First-principles data

Within r²SCAN, trigonal Ba1 Cd1 I1 O6 (No. 149) is found to have a net spin magnetic moment including spin–orbit interaction of 1.00 μB per formula unit.
monoclinic Al1 Ga6 Zn1 (No. 12) was studied in r²SCAN, where its ε′(633 nm) equals -46 and its dielectric loss factor ε″ at 633 nm wavelength equals 27.
Within r²SCAN, Ni7ZnSb2 (I4/mmm) is found to have a magnetization M of 0.00 μ_B/atom.
Hf3Te2(001) on top of HfO2(010) [Pbca] was studied in r²SCAN+rVV10 with HSE06 band edges (remark: this method failed a lab check: a barrier's change between two metals on one substrate), where its φBn equals 2.42 eV and its φBp equals 3.59 eV.
Within HSE06, the trigonal C2 Ge1 Si5 (11-20) surface (No. 156) (d_slab = 6.7 Å) (remark: doubtful: this k-mesh is coarse for a metal) is found to have a surface IP of 4.94 eV.
orthorhombic Cr1 Mo1 Pt8 V2 (No. 69) was studied in r²SCAN (remark: not the ground state; doubtful), where its E_form equals -0.47 eV atom⁻¹.
Within PBEsol, monoclinic Be1 Hg1 Mg2 Te6 Zn2 (No. 5) (under +6.75% shear between [100] and [010]) is found to have a lowest zone-center optical phonon frequency (negative if imaginary) of 33.17 cm^-1.
orthorhombic Ni5 O8 (No. 44) was studied in r²SCAN+U, where its E_form equals -0.85 eV atom⁻¹.
Within r²SCANh, orthorhombic Ba2 Bi1 Fe1 S5 (No. 62) (remark: in its own antiferromagnetic order) is found to have a magnetization M of 0.00 μ_B/atom.
A Li_{Ge} center in monoclinic Ge2 N2 O1 (No. 8) (1-in-12 replacement) was studied in PBEsol, where its total spin magnetic moment of the cell equals 3 μB and its maximum local spin moment equals 0.544 μB.
trigonal Ge2 La1 Pd2 Sc1 (No. 164) was studied in r²SCAN, where its principal EFG component Vzz at the La site equals -2.89 ×10²¹ V/m², its asymmetry parameter η of the La EFG tensor equals 0.00, its La quadrupolar coupling magnitude equals 14.4 MHz, its highest zero-field quadrupole resonance frequency of the La nuclei equals 3.08 MHz, its principal EFG component Vzz at the Sc site equals 2.25 ×10²¹ V/m² and its asymmetry parameter η of the Sc EFG tensor equals 0.00.
Li2PbCeSe4 (P2/m) was studied in r²SCAN, where its n-type DOS effective mass equals 28 mₑ, its effective density of states at the conduction band edge at 300 K equals 3.7e+21 cm^-3, its CB1–CB2 separation equals 0.00 eV, its hole effective mass mh* equals 0.87 mₑ, its valence-band density-of-states effective mass equals 2.3 mₑ and its Nv at 300 K equals 8.9e+19 cm^-3.